Computed values

| compound | space group | system | theory | remark | result |
|---|---|---|---|---|---|
| TiSnO4 | I-4m2 | at a temperature of 300 K | r2SCAN | - | median free path of the heat carriers 20 nm; κ-weighted median phonon speed 3.3 km/s; median relaxation time of heat-carrying phonons 5.1 ps |
| Dy5Pd2In4 | Pbam | - | r2SCAN | - | incompressibility 74 GPa |
| hexagonal CdS (10-10) on top of rhombohedral LaSb5O12 (10-11) | - | - | r²SCAN+rVV10 with HSE06 band edges | - | valence-band offset (CdS minus LaSb5O12) 1.29 eV; conduction-band offset (CdS minus LaSb5O12) -1.22 eV |
| tetragonal AlInP2 (112) [zincblende (110)] covered by tetragonal ZnSnAs2 (110), coincidence cell 3 | - | - | r²SCAN+rVV10 | - | interfacial work of separation 1.74 J/m²; closest atomic contact across the interface 2.33 Å; dipole-induced energy shift at the interface 0.00 eV |
| NiTe (nickel(II) telluride) | R-3m | +2% axial strain in the [1-100] direction | r²SCAN-L | - | N(E) within ~0.2 eV of EF 0.705 states/eV per atom; Fermi-surface average of vF 4.829 10⁵ m/s |
| cubic La2O3 (110) covered by cubic ZnSe (110) | - | - | r²SCAN+rVV10 | - | interfacial work of separation 1.21 J/m²; minimum distance across the interface d_min 1.93 Å; dipole-induced potential shift at the interface 2.82 eV |
| BaNi3 | R-3m | (11-20) surface, 4.1 Å film | HSE06 | doubtful: it includes the strain energy of another functional's geometry | surface energy 0.62 J/m² |
| Fr2MnI4 | P2_1/m | - | r²SCAN+U+rVV10 | - | ΔE_hull 10 meV/atom; crystal density 5.01 g/cm^3; SOC-corrected formation energy -1.362 eV per atom |
| Ni8Ge2Si | Immm | - | r2SCAN | - | Ni-3d N(EF) per eV per Ni atom 0.44; Ge-4s N(EF) per eV per Ge atom 0.033; Ge-4p N(EF) per eV per Ge atom 0.20; Si-3p N(EF) per eV per Si atom 0.23 |
| Rb4Ac3PuO8 | R-3m | - | r2SCAN | - | electron density-of-states effective mass 0.30 m₀; Nc at 300 K 4.1e+18 cm⁻³; energy separation to the next conduction band of the same spin 0.13 eV; separation between the spin-up and spin-down conduction band minima 0.07 eV; density of states effective mass of holes 10 m₀; effective density of states in the valence band at 300 K 8.3e+20 cm⁻³ |
| Rb2O2 (rubidium peroxide) | Immm | (011) surface, Rb-terminated, with O beneath, from the bulk band edges | HSE06 | The ionisation energy lies outside the usual range, so it may be wrong | surface electron affinity -0.89 eV |
| Ba(SCN)Cl | P2_1/m | - | r2SCAN | - | high-frequency edge of the phonon DOS 2147 1/cm; frequency of the uppermost LO branch as q → 0 2146 1/cm; mean phonon frequency 348 1/cm; equivalent Debye temperature for the first phonon frequency moment 668 K; largest gap in the phonon spectrum 1304 1/cm; zero-point vibrational energy 64.8 meV/atom |
| Ca5As3F | I4/mcm | - | HSE06 + SOC | - | undoped Seebeck coefficient at 900 K -61 μV/K |
| Y5GaSe5 | C2/m | - | r²SCAN+rVV10 | - | Se 4p-band center vs. EF (occupied states) -3.63 eV |
| CdSbS2Cl | Pnma | S vacancy (VS), 4c site at fractional coordinates (0.24, 0.25, 0.33), growth optimized for forming this defect | r²SCAN with HSE06 band edges | - | defect formation energy at mid-gap 1.12 eV |
| Zr2RhGe2 | C2/m | - | r2SCAN | - | mean net atomic charge of Zr from Bader analysis 1.48 e; mean net atomic charge of Rh from Bader analysis -1.07 e; mean net atomic charge of Ge from Bader analysis -0.94 e |
| amorphous PTeSe (atomic ratio P:Te:Se = 9:40:51) | - | - | r²SCAN+rVV10 | a learned potential made the glass; its conductivities tend to be high | glass-limit thermal conductivity at 300 K from Cahill's formula 0.24 W m-1 K-1; glass-limit thermal conductivity from Cahill's formula for T ≫ ΘD 0.24 W m-1 K-1; longitudinal sound velocity 2.13 km/s; shear wave speed 1.15 km/s |
| ZrVAs | Pnma | - | r2SCAN | - | volume per atom 16.7 Å^3/atom |
| SnTaS4 | C2/m | - | r²SCAN+rVV10 | - | ρλ along the worst axis 133 ×10⁻¹⁶ Ω m² |
| BeHg4Se5 | I-4 | - | HISS+SOC | - | volume per atom 25.6 Å^3/atom |
| Hg2CdTe3 | Cc | electrons | HSE06 + SOC | - | maximum power factor per unit relaxation time (PF/τ) for Seebeck magnitudes ≥ 100 μV/K at 600 K 1.7 ×10¹⁰ W/(m K² s); maximum power factor per unit relaxation time (PF/τ) for Seebeck magnitudes ≥ 100 μV/K at 900 K 3.3 ×10¹⁰ W/(m K² s) |
| MnIn2Cl2F2 | C2/m | - | r²SCAN+U+rVV10 shifted to the HSE06 gap | - | principal refractive index at 589 nm (axis inclined 48° to c) 2.09; refractive index at 589 nm in a direction 31° from the a axis 2.31; nb(589 nm) 2.47 |
| Pb2Sb2O7 | Ima2 | temperature: 300, mass of: Pb, mass: 137.3 | Boltzmann equation in PET-MAD, on a structure that the potential relaxed and DFT didn't, with Pb's mass set to 137.3 | - | κC/(κP + κC) at T = 300 K (MLIP-based phonon BTE, mass substitution on one element) 38.91 %; Γ_4ph/Γ_total of heat-carrying modes (300 K, MLIP-based BTE, modified mass for one element) 14.2 %; mean free path above which phonons carry half of the heat at 300 K (Boltzmann transport equation, machine-learned potential, altered mass for one element) 1.9 nm; a-axis lattice thermal conductivity at 300 K (BTE, machine-learned potential, atomic mass of one element modified) 1.58 W m-1 K-1; κL along b at 300 K (BTE, MLIP, one element's mass modified) 1.50 W m-1 K-1; lattice thermal conductivity along the c axis at 300 K (BTE, machine-learning potential) with the atomic mass of one element changed 1.40 W m-1 K-1 |
| Ta5Nb6Pt | Immm | - | r2SCAN | - | n(Ta 5d) per atom summed over filled states 4.0; Ta 5d-band center vs. EF (occupied states) -1.74 eV; n(Nb 4d) per atom summed over filled states 4.3; Nb 4d-band center vs. EF (occupied states) -1.91 eV; n(Pt 5d) per atom summed over filled states 8.7; Pt 5d-band center vs. EF (occupied states) -4.24 eV |